We ran PBE0 on the $\mathrm{Ca_{Y}}$-$\mathrm{Al_{Y}}$ associate in cubic yttrium oxide (Ia$\bar{3}$) (remark: the host may rearrange around Al_Y–Ca_Y(+1)) and found that its donor level (0/+1) above E$_v$ is 1.32 eV.

We ran r²SCAN + spin-orbit coupling on TaCuO$_3$ (R$\bar{3}$) (remark: The undoped crystal's own electrons and holes change the coefficient by 10 μV/K or more up to 10¹⁸ per cm³ at 900 K, and the second set's often at heavier doping and lower temperature too. Those values hang on the gap, and on giving electrons and holes the same relaxation time. r2SCAN usually makes a gap too narrow. HSE06 gives these bands a gap of 2.93 eV; The holes are so heavy that they may hop rather than move in bands, which the calculation assumes) and found that its intrinsic conductivity normalised by the relaxation time τ at 900 K is 0.0015 ×10¹⁸ per Ω m s.

We ran r²SCAN + spin-orbit coupling on holes in Ag$_2$Ba$_3$Te$_4$ (C2/m) and found that its peak relaxation-time-normalized power factor at room temperature with S at least 100 μV K⁻¹ in absolute value is 6.5 ×10¹⁰ W/(m K² s).

When HfTiCSb (P-6m2) is calculated with r²SCAN, the distance between the nearest titanium and carbon atoms is 2.21 Å, the distance between the nearest hafnium and carbon atoms is 2.27 Å, the distance between the nearest titanium and antimony atoms is 2.87 Å and the distance between the nearest hafnium and antimony atoms is 2.99 Å.

We ran r²SCAN + spin-orbit coupling on calcium carbonate (Pnma) and found that its spin-splitting energy ΔE (VB) is 0.00 meV, its VB spin-splitting coefficient α is 0.00 eV Å, its SOC-induced conduction-band spin splitting is 0.00 meV and its k-linear conduction-band spin-splitting coefficient is 0.00 eV Å.

We ran r²SCAN on Y$_6$CAs$_2$ (P2$_1$/c) and found that its volume dependence of the magnetic moment, ∂ln m/∂ln V is 0.61 and its bulk modulus under hydrostatic loading is 62.8 GPa.

We ran GGA-PBEsol on NiRu$_3$Mo$_2$ (P3m1) (strained +0.75% in shear between [11$\bar{2}$0] and [1$\bar{1}$00]) (remark: without LO-TO splitting) and found that its highest Γ-point phonon frequency is 257 cm-1.

We ran r²SCAN+D4 on HgRb$_2$Se$_2$ (C2/m) (using the Cs$_2$HgSe$_2$ cell parameters) (remark: doubtful: a control may not isolate what it is meant to, or may not be quite as described) and found that its average electron effective mass is 0.38 mₑ.

When a $\mathrm{H_{i}}$ center in rubidium periodate (I4$_1$/a) is calculated with r²SCAN with HSE06 band edges, the number of unpaired electrons (q = +1) is 0.00, the number of unpaired electrons (q = 0) is 1 and the number of unpaired electrons (q = -1) is 0.00.

When PtMg$_3$Y$_4$ (P4/mmm) is calculated with r²SCAN, the ρλ along the worst axis is 22.5 ×10⁻¹⁶ Ω m².

When holes in Sr2NbO3N (Cmcm) is calculated with r²SCAN + spin-orbit coupling (remark: The undoped crystal's own electrons and holes change the coefficient by 10 μV/K or more up to 10¹⁸ per cm³ at 900 K, and the second set's often at heavier doping and lower temperature too. Those values hang on the gap, and on giving electrons and holes the same relaxation time. r2SCAN usually makes a gap too narrow. HSE06 gives these bands a gap of 1.52 eV), the Seebeck coefficient α for a doping density of 1e+18/cm³ at room temperature is 524 uV/K, the Seebeck coefficient α for a doping density of 1e+19/cm³ at room temperature is 326 uV/K, the Seebeck coefficient α for a doping density of 1e+20/cm³ at room temperature is 132 uV/K and the Seebeck coefficient α for a doping density of 1e+21/cm³ at room temperature is 20 uV/K.

We ran r²SCAN and HSE06 on RuAlSr$_4$O$_8$ (Cmmm) and found that its ε$_∞$ is 4.40, its lattice contribution to the permittivity ε$_{latt}$ is 12.9, its refraction index is 2.10, its birefringence δ is 0.097, its sub-bandgap reflectance is 0.126 and its electronic polarisability is 23.4 Å³ per formula unit.

When SnTlNaBr$_6$ (P$\bar{3}$1c) is calculated with r²SCAN+rVV10, the hole effective mass in the ab plane is 1.8 mₑ and the hole effective mass along the c axis is 0.74 mₑ.

When Al$_4$PdIrCa$_2$ (Amm2) is calculated with r²SCAN, the ΔE$_f$ is -0.73 eV/atom.

We ran r²SCAN on GaPd$_4$Fe$_7$ (P$\bar{3}$m1) and found that its density ρ is 9.20 g/cm3, its decomposition energy (negative if stable) is 86 meV atom⁻¹, its crystal binding energy relative to isolated atoms is 4.45 eV/atom and its electronic DOS g(E$_F$) is 0.73 per eV per atom.

When pyrochlore lutetium titanate (at 3 GPa) is calculated with optB88-vdW, the theoretical minimum direct band gap is 2.649 eV.

When the (111) Ga$_2$SrB$_2$O$_7$ surface (Cmcm) (terminated by half a plane of O, with GaB, O, half a plane of O and O beneath, from the bulk band edges) is calculated with HSE, the surface ionisation energy is 8.96 eV.

We ran r²SCAN on La3Ni (P21/m) and found that its site-projected magnetic moment of Ni is 0.04 μB.

When Pt$_2$OsLa$_6$Cl$_3$ (C2/m) is calculated with r²SCAN+rVV10, the mean imaginary dielectric constant ε₂ due to interband transitions at wavelengths of 800 to 2500 nm is 17.

When C4Br6 (C2/m) is calculated with TASK, the reciprocal of the direction-averaged inverse hole effective mass is 1.781 mₑ.

We ran r²SCAN on RuCoMg$_2$Sb$_2$ (Ibam) and found that its volume dependence of the magnetic moment, ∂ln m/∂ln V is 2.34 and its bulk modulus under hydrostatic loading is 88.8 GPa.

We ran r²SCAN+D3(BJ) on vanadium incorporated on the W sublattice (next to 2 S and 4 Se) in ReW$_3$SSe$_7$ (P1) (substituted fraction x = 1/6) (remark: doubtful: the cell's symmetry or starting geometry may have kept it from a lower structure) and found that its energy of substitution is -0.75 eV.

We ran r²SCAN on Ga$_4$CuCo$_5$ (P4/mmm) and found that its bulk elastic modulus is 174 GPa.

We ran HSE on $\mathrm{H_{i}}$ diffusion in lithium tantalate (R3c) (rhombohedral, charge state +1) and found that its E$_m$ along [1 $\bar{1}$ $\bar{1}$] is 0.54 eV.

We ran r²SCAN on Hf7B4C4 (Immm) and found that its wavelength at the reflectance minimum is 660 nm and its R$_{min}$ at the reflectivity dip is 43 %.

We ran r²SCAN+rVV10 on Np$_2$CeNa$_3$Te$_6$ (C2/m) and found that its effective density of states at the valence band edge at room temperature is 2e+20 cm^-3, its spacing between the uppermost valence band and the next one of like spin is 0.00 eV and its splitting between the highest spin-up and highest spin-down valence states is 0.94 eV.

We ran r²SCAN on ZnMgSr (P$\bar{6}$2m) and found that its D(E$_F$) is 0.68 per eV per atom.

We ran r²SCAN on VTaS (P2$_1$/c) and found that its average volume per atom is 14.6 Å³ per atom.

We ran r²SCAN+U shifted to the HSE06 gap on WTlF$_6$ (P$\bar{1}$) and found that its refractive index n at 30° from [100] (λ = 589 nm) is 1.74, its real part of the refractive index at 589 nm with the electric field 30° off the b axis is 1.76 and its refractive index n for 589 nm light polarised at 54° to the c axis is 1.78.

We ran r²SCAN on a random alloy of Ti0.925Ce0.075O2 (Pbca) and found that its mean separation between nearest-neighbor titanium and oxygen atoms is 1.97 Å and its mean separation between nearest-neighbor cerium and oxygen atoms is 2.20 Å.

When AlScSr$_2$O$_5$ (Ima2) (temperature: 600 K) is calculated with r²SCAN, the cubic anharmonic force as a percentage of the harmonic force at classical thermal displacements is 21, the % of heat-carrying phonon scattering from 4ph processes is 21 and the percentage of κ$_{lat}$ carried by phonon coherences is 44.

When Zr6BSi2 (P-62m) is calculated with r²SCAN+rVV10, the electronic DOS in a window of about ±0.2 eV centered on the Fermi energy is 0.752 states/eV per atom.